Computed values

Calculations on Co$_{2}$AlGe in P4/mmm, tetragonal with r²SCAN yield an energy above the hull (EAH) of 77 meV atom⁻¹, an atomization energy per atom of 4.47 eV/atom, a total DOS at the Fermi energy of 0.29 per eV per atom, an unrenormalized Sommerfeld coefficient γ$_{0}$ of 2.68 mJ/(mol K²) and a density of 7.77 g cm⁻³.
Calculations on Os$_{2}$Al$_{3}$ in I4/mmm, tetragonal with r²SCAN yield an energy above the hull (EAH) of 12 meV atom⁻¹, an atomization energy per atom of 5.96 eV/atom, a total DOS at the Fermi energy of 0.29 per eV per atom, an unrenormalized Sommerfeld coefficient γ$_{0}$ of 3.45 mJ/(mol K²), a density of 11.21 g cm⁻³ and a ΔH$_{f}$ (incl. SOC) of -0.536 eV/atom.
With r²SCAN, we obtain for DyCoC$_{2}$ in Amm2, orthorhombic an energy above the hull (EAH) of 5 meV atom⁻¹, a total DOS at the Fermi energy of 0.34 per eV per atom, an unrenormalized Sommerfeld coefficient γ$_{0}$ of 3.20 mJ/(mol K²) and a density of 8.61 g cm⁻³.
With r²SCAN, we obtain for NbAl in P4/mmm an energy above the hull (EAH) of 54 meV atom⁻¹, an atomization energy per atom of 5.36 eV/atom, a total DOS at the Fermi energy of 0.51 per eV per atom, an unrenormalized Sommerfeld coefficient γ$_{0}$ of 2.40 mJ/(mol K²) and a density of 5.96 g cm⁻³.
Calculations on NiAsF in P2/m with r²SCAN yield an energy above the hull (EAH) of 214 meV atom⁻¹, an atomization energy per atom of 3.85 eV/atom, a total DOS at the Fermi energy of 0.07 per eV per atom, an unrenormalized Sommerfeld coefficient γ$_{0}$ of 0.45 mJ/(mol K²) and a density of 5.92 g cm⁻³.
Calculations on La$_{4}$Sb$_{2}$PN$_{2}$ in C2/m, monoclinic with r²SCAN+rVV10 yield an energy above the hull (EAH) of 143 meV atom⁻¹, an atomization energy per atom of 5.39 eV/atom, a total DOS at the Fermi energy of 0.28 per eV per atom, an unrenormalized Sommerfeld coefficient γ$_{0}$ of 5.94 mJ/(mol K²), a density of 5.40 g cm⁻³ and a ΔH$_{f}$ (incl. SOC) of -1.435 eV/atom.
Calculations on CrSe2 in P-3m1 with r²SCAN+rVV10 yield an energy above the hull (EAH) of 43 meV atom⁻¹, an atomization energy per atom of 3.70 eV/atom, a total DOS at the Fermi energy of 0.49 per eV per atom, an unrenormalized Sommerfeld coefficient γ$_{0}$ of 3.51 mJ/(mol K²) and a density of 5.74 g cm⁻³.
Calculations on CoTeS$_{2}$ in R-3m, rhombohedral with r²SCAN yield an energy above the hull (EAH) of 90 meV atom⁻¹, an atomization energy per atom of 3.48 eV/atom, a total DOS at the Fermi energy of 0.35 per eV per atom, an unrenormalized Sommerfeld coefficient γ$_{0}$ of 3.32 mJ/(mol K²), a density of 5.43 g cm⁻³ and a ΔH$_{f}$ (incl. SOC) of -0.258 eV/atom.
Calculations on alpha-MgPd3 in I4/mmm with r²SCAN yield an energy above the hull (EAH) of 0.0 meV atom⁻¹, an atomization energy per atom of 3.97 eV/atom, a total DOS at the Fermi energy of 0.94 per eV per atom, an unrenormalized Sommerfeld coefficient γ$_{0}$ of 8.88 mJ/(mol K²) and a density of 9.39 g cm⁻³.
Calculations on NiPt$_{2}$Zn$_{8}$ in Immm, orthorhombic with r²SCAN yield an energy above the hull (EAH) of 38 meV atom⁻¹, an atomization energy per atom of 2.87 eV/atom, a total DOS at the Fermi energy of 0.25 per eV per atom, an unrenormalized Sommerfeld coefficient γ$_{0}$ of 6.5 mJ/(mol K²), a density of 10.44 g cm⁻³ and a ΔH$_{f}$ (incl. SOC) of -0.330 eV/atom.
With r²SCAN, we obtain for Sc$_{3}$MgAu$_{2}$ in Pmc2$_{1}$, orthorhombic an energy above the hull (EAH) of 18 meV atom⁻¹, an atomization energy per atom of 4.11 eV/atom, a total DOS at the Fermi energy of 0.63 per eV per atom, an unrenormalized Sommerfeld coefficient γ$_{0}$ of 8.88 mJ/(mol K²), a density of 7.36 g cm⁻³ and a ΔH$_{f}$ (incl. SOC) of -0.709 eV/atom.
Calculations on Co$_{5}$Al$_{4}$Ge in P4/mmm, tetragonal with r²SCAN yield an energy above the hull (EAH) of 37 meV atom⁻¹, an atomization energy per atom of 4.60 eV/atom, a total DOS at the Fermi energy of 0.26 per eV per atom, an unrenormalized Sommerfeld coefficient γ$_{0}$ of 6.1 mJ/(mol K²) and a density of 6.86 g cm⁻³.
Calculations on Tl$_{2}$Ag$_{2}$F$_{7}$ in Cmmm, orthorhombic with r²SCAN yield an energy above the hull (EAH) of 75 meV atom⁻¹, an atomization energy per atom of 3.11 eV/atom, a total DOS at the Fermi energy of 0.11 per eV per atom, an unrenormalized Sommerfeld coefficient γ$_{0}$ of 2.8 mJ/(mol K²), a density of 7.50 g cm⁻³ and a ΔH$_{f}$ (incl. SOC) of -1.623 eV/atom.
With r²SCAN, we obtain for Mn5GeB2 in I4/mcm an energy above the hull (EAH) of 53 meV atom⁻¹, an atomization energy per atom of 4.31 eV/atom, a total DOS at the Fermi energy of 0.57 per eV per atom, an unrenormalized Sommerfeld coefficient γ$_{0}$ of 10.72 mJ/(mol K²) and a density of 7.15 g cm⁻³.
With r²SCAN, we obtain for SrCa in P4/nmm an energy above the hull (EAH) of 23 meV atom⁻¹, an atomization energy per atom of 1.92 eV/atom, a total DOS at the Fermi energy of 0.88 per eV per atom, an unrenormalized Sommerfeld coefficient γ$_{0}$ of 4.14 mJ/(mol K²) and a density of 2.13 g cm⁻³.
Calculations on LaCo$_{2}$B$_{6}$ in Immm, orthorhombic with r²SCAN yield an energy above the hull (EAH) of 113 meV atom⁻¹, an atomization energy per atom of 6.01 eV/atom, a total DOS at the Fermi energy of 0.30 per eV per atom, an unrenormalized Sommerfeld coefficient γ$_{0}$ of 6.30 mJ/(mol K²) and a density of 6.41 g cm⁻³.
With r²SCAN, we obtain for GeVO$_{2}$ in R-3m, rhombohedral an energy above the hull (EAH) of 184 meV atom⁻¹, an atomization energy per atom of 5.38 eV/atom, a total DOS at the Fermi energy of 0.18 per eV per atom, an unrenormalized Sommerfeld coefficient γ$_{0}$ of 1.68 mJ/(mol K²) and a density of 5.43 g cm⁻³.
Calculations on NbMnPd$_{2}$ in P4/mmm, tetragonal with r²SCAN yield an energy above the hull (EAH) of 139 meV atom⁻¹, an atomization energy per atom of 4.77 eV/atom, a total DOS at the Fermi energy of 0.41 per eV per atom, an unrenormalized Sommerfeld coefficient γ$_{0}$ of 3.88 mJ/(mol K²) and a density of 9.85 g cm⁻³.
Calculations on LaHfSe$_{3}$ in C2/m, monoclinic with r²SCAN+rVV10 yield an energy above the hull (EAH) of 87 meV atom⁻¹, an atomization energy per atom of 5.65 eV/atom, a total DOS at the Fermi energy of 0.35 per eV per atom, an unrenormalized Sommerfeld coefficient γ$_{0}$ of 4.10 mJ/(mol K²), a density of 7.17 g cm⁻³ and a ΔH$_{f}$ (incl. SOC) of -1.847 eV/atom.
With r²SCAN, we obtain for Sr$_{2}$Pd$_{5}$In$_{3}$ in Ibam, orthorhombic an energy above the hull (EAH) of 82 meV atom⁻¹, an atomization energy per atom of 3.76 eV/atom, a total DOS at the Fermi energy of 0.44 per eV per atom, an unrenormalized Sommerfeld coefficient γ$_{0}$ of 10.4 mJ/(mol K²) and a density of 7.82 g cm⁻³.
With r²SCAN, we obtain for ScRhZn in P-62m an energy above the hull (EAH) of 87 meV atom⁻¹, an atomization energy per atom of 4.37 eV/atom, a total DOS at the Fermi energy of 0.67 per eV per atom, an unrenormalized Sommerfeld coefficient γ$_{0}$ of 4.71 mJ/(mol K²) and a density of 7.26 g cm⁻³.
With r²SCAN, we obtain for Ta5Cu in Cmmm an energy above the hull (EAH) of 110 meV atom⁻¹, an atomization energy per atom of 7.18 eV/atom, a total DOS at the Fermi energy of 1.02 per eV per atom, an unrenormalized Sommerfeld coefficient γ$_{0}$ of 14.46 mJ/(mol K²), a density of 15.74 g cm⁻³ and a ΔH$_{f}$ (incl. SOC) of 0.103 eV/atom.
With r²SCAN, we obtain for Mn4GeSe8 in R-3m an energy above the hull (EAH) of 57 meV atom⁻¹, an atomization energy per atom of 3.46 eV/atom, a total DOS at the Fermi energy of 0.38 per eV per atom, an unrenormalized Sommerfeld coefficient γ$_{0}$ of 11.6 mJ/(mol K²) and a density of 5.26 g cm⁻³.
With r²SCAN, we obtain for Hf6MoSb2 in P-62m an energy above the hull (EAH) of 43 meV atom⁻¹, an atomization energy per atom of 5.80 eV/atom, a total DOS at the Fermi energy of 0.55 per eV per atom, an unrenormalized Sommerfeld coefficient γ$_{0}$ of 11.61 mJ/(mol K²), a density of 12.21 g cm⁻³ and a ΔH$_{f}$ (incl. SOC) of -0.367 eV/atom.
With r²SCAN, we obtain for Ca3Cu2Zn3 in Cmcm an energy above the hull (EAH) of 10 meV atom⁻¹, an atomization energy per atom of 2.53 eV/atom, a total DOS at the Fermi energy of 0.64 per eV per atom, an unrenormalized Sommerfeld coefficient γ$_{0}$ of 12.00 mJ/(mol K²) and a density of 4.38 g cm⁻³.
With r²SCAN, we obtain for Ce$_{2}$In in P6$_{3}$/mmc, hexagonal an energy above the hull (EAH) of 0.0 meV atom⁻¹, an atomization energy per atom of 3.87 eV/atom, a total DOS at the Fermi energy of 0.74 per eV per atom, an unrenormalized Sommerfeld coefficient γ$_{0}$ of 5.25 mJ/(mol K²) and a density of 7.20 g cm⁻³.
Calculations on Ca5Pd2Ag2 in Cmce with r²SCAN yield an energy above the hull (EAH) of 46 meV atom⁻¹, an atomization energy per atom of 3.14 eV/atom, a total DOS at the Fermi energy of 0.54 per eV per atom, an unrenormalized Sommerfeld coefficient γ$_{0}$ of 11.52 mJ/(mol K²) and a density of 4.42 g cm⁻³.
With r²SCAN, we obtain for LaMgRu in P-62m, hexagonal an energy above the hull (EAH) of 80 meV atom⁻¹, an atomization energy per atom of 4.14 eV/atom, a total DOS at the Fermi energy of 0.68 per eV per atom, an unrenormalized Sommerfeld coefficient γ$_{0}$ of 4.77 mJ/(mol K²) and a density of 6.65 g cm⁻³.
Calculations on TiRhIr in P6$_{3}$/mmc, hexagonal with r²SCAN yield an energy above the hull (EAH) of 48 meV atom⁻¹, an atomization energy per atom of 6.53 eV/atom, a total DOS at the Fermi energy of 0.49 per eV per atom, an unrenormalized Sommerfeld coefficient γ$_{0}$ of 3.45 mJ/(mol K²), a density of 13.26 g cm⁻³ and a ΔH$_{f}$ (incl. SOC) of -0.776 eV/atom.
Calculations on Ni$_{8}$InSn$_{2}$ in Immm, orthorhombic with r²SCAN yield an energy above the hull (EAH) of 90 meV atom⁻¹, an atomization energy per atom of 4.24 eV/atom, a total DOS at the Fermi energy of 0.72 per eV per atom, an unrenormalized Sommerfeld coefficient γ$_{0}$ of 18.7 mJ/(mol K²), a density of 9.25 g cm⁻³ and a ΔH$_{f}$ (incl. SOC) of -0.048 eV/atom.
Calculations on Zr4Ir3Pd in Pm with r²SCAN yield an energy above the hull (EAH) of 4 meV atom⁻¹, an atomization energy per atom of 6.94 eV/atom, a total DOS at the Fermi energy of 0.74 per eV per atom, an unrenormalized Sommerfeld coefficient γ$_{0}$ of 14.00 mJ/(mol K²), a density of 11.74 g cm⁻³ and a ΔH$_{f}$ (incl. SOC) of -0.905 eV/atom.
Calculations on LaCuPH in P4/nmm, tetragonal with r²SCAN yield an energy above the hull (EAH) of 0.0 meV atom⁻¹, an atomization energy per atom of 4.36 eV/atom, a total DOS at the Fermi energy of 0.05 per eV per atom, an unrenormalized Sommerfeld coefficient γ$_{0}$ of 0.48 mJ/(mol K²) and a density of 6.12 g cm⁻³.